DFT results

Within r2SCAN+U, ZnNi17O18(SeO3)2 [R-3m] is found to have a formation energy of -1.15 eV per atom.
Within DFT (r2SCAN), CrFeRuAl [Imm2] is found to have a mean atomic volume of 12.8 Å³ per atom.
C34H32N2S2 [P-1] was studied in r2SCAN+rVV10, where its C 2p orbital occupancy per atom equals 2.8, its DOS-weighted average of E − E_VBM over occupied C 2p states equals -5.24 eV, its H 1s orbital occupancy per atom equals 0.7, its DOS-weighted average of E − E_VBM over occupied H 1s states equals -5.87 eV, its N 2p orbital occupancy per atom equals 3.5 and its DOS-weighted average of E − E_VBM over occupied N 2p states equals -4.39 eV.
RbBa4Sb3O [I4/mcm] (600 K) was studied in r2SCAN+rVV10, where its ω at 50% κph accumulation (100 nm grains) equals 34 1/cm and its ω at 90% κph accumulation (100 nm grains) equals 110 1/cm.
Eu2H3Cl [P-3m1] (300 K) was studied in DFT (r2SCAN), where its third-order force as a percentage of the second-order force for classical thermal displacements equals 20, its four-phonon percentage of the total scattering rate of heat-carrying phonons equals 17 and its coherences' conductivity κC as a percentage of total lattice thermal conductivity equals 4.
Within r2SCAN+rVV10 with HSE06 band edges, Fm-3m Au(100) on P213 RuSi(100) (remark: this method failed a lab check: a barrier's change between two metals on one substrate) is found to have an n-type SBH of 0.43 eV and a p-type SBH of 0.27 eV.
Sn on the In site in ordered InAs0.875P0.125 [F-43m] (16e site at (0.13, 0.13, 0.13), most favorable growth conditions for the defect) was studied in r2SCAN+rVV10 with HSE06 band edges (remark: further charges may be stable), where its formation energy in the +1 charge state with the Fermi level at the valence band maximum equals -0.55 eV and its formation energy in the 0 charge state with the Fermi level at the valence band maximum equals -0.03 eV.
amorphous SiSe3 was studied in r2SCAN+rVV10 (remark: a learned potential made the glass; this method failed its lab check; its conductivities tend to be low), where its Allen-Feldman thermal conductivity at 600 K equals 0.146 W/(m K).